Computed values

r2SCAN+rVV10 gives tetragonal Ag$_{2}$HgI$_{4}$ a unit cell volume (14 atoms) of 508.5 Å³.
r2SCAN+rVV10 gives PtOF2 in Cmc21 a unit-cell volume (Z = 4) of 187.2 Å³ and a volume per atom of 11.70 Å³.